| Formula | Space group | Functional | Remark | Result |
|---|---|---|---|---|
| NiP4 | I41/a | DFT-r2SCAN | - | volume of the conventional unit cell (Z = 4) 325.4 Å³ |
| CdHfO3 | C2/m | revPBE | - | volume of the conventional unit cell (Z = 4) 291.4 Å³ |
| Ca2SnBi5 | Imm2 | r2SCAN+rVV10 | - | volume of the conventional unit cell (Z = 2) 477.3 Å³ |
| ZnBr3 | C2 | DFT-HSE06 | - | volume of the conventional unit cell 588.8 Å³; number of atoms in the cell 16 |
| ordered GaSe0.625S0.375 | P3m1 | PBE+D3(BJ) | - | volume of the conventional unit cell 374.4 Å³; number of atoms in the cell 16 |
| LiLuZn | P-62m | DFT-r2SCAN | - | volume of the conventional unit cell (9 atoms) 179.4 Å³ |
| ordered PdSi0.5Ge0.5 | P21 | PET-MAD-S 1.6 (machine-learned potential) | - | volume of the conventional unit cell (8 atoms) 121.0 Å³ |
| Ca2Au5Si | I4mm | DFT-r2SCAN | - | volume of the conventional unit cell 371.4 Å³; number of atoms in the cell 16 |
| SrTa2O6 | C2/m | DFT-r2SCAN | - | volume of the conventional unit cell (18 atoms) 264.6 Å³ |
| ordered MoS0.5Se1.5 | P3m1 | GFN1-xTB (tight binding) | doubtful: it relaxed to a cell whose proportions differ from the given one's by over 8% | volume of the conventional unit cell 117.7 Å³; number of atoms in the cell 6 |
| CrWCl6 | P-31m | r2SCAN+U+rVV10 | - | volume of the conventional unit cell (Z = 1) 199.7 Å³ |
| BaBePH | P3m1 | r2SCAN+D3(BJ)-ATM | - | volume of the conventional unit cell 68.69 Å³; number of atoms in the cell 4 |
| NaYSnTe3 | C2/m | r2SCAN+rVV10 | - | volume of the conventional unit cell (24 atoms) 754.1 Å³ |
| BAl4Sb3As2 | R3m | SevenNet-0 (machine-learned potential) | - | volume of the conventional unit cell (hexagonal axes, Z = 3) 757.2 Å³ |
| CuAg | P6/mmm | DFT-r2SCAN | - | volume of the conventional unit cell 99.03 Å³; number of atoms in the cell 6 |
| Zr2AgAu2 | P4/mbm | DFT-r2SCAN | - | volume of the conventional unit cell 200.3 Å³; number of atoms in the cell 10 |
| W6PtAl | Pm-3 | HSE12s | - | volume of the conventional unit cell (Z = 1) 122.7 Å³; volume per atom 15.33 Å³ |
| ZrPt4Hg2Au2 | Imm2 | DFT-r2SCAN | - | volume of the conventional unit cell 314.9 Å³; number of formula units Z 2; volume per atom 17.49 Å³ |
| Rb4Cu5O10 | C2/m | DFT-r2SCAN | - | volume of the conventional unit cell 633.1 Å³; number of formula units Z 2 |
| NbRhCu | I4mm | DFT-r2SCAN | - | volume of the conventional unit cell 87.84 Å³; number of atoms in the cell 6 |
| Na2SrSnS4 | I-42m | DFT-r2SCAN | - | volume of the conventional unit cell (Z = 2) 406.3 Å³; volume per atom 25.39 Å³ |
| Ti6Al2O | Fm-3m | MS1 | - | volume of the conventional unit cell (Z = 4) 545.8 Å³; volume per atom 15.16 Å³ |
| FrTlPb | Cm | DFT-r2SCAN | - | volume of the conventional unit cell 556.1 Å³; number of atoms in the cell 12; volume per atom 46.34 Å³ |
| SrFeScO4 | C2/m | r2SCAN+U+rVV10 | - | volume of the conventional unit cell 334.0 Å³; number of atoms in the cell 28 |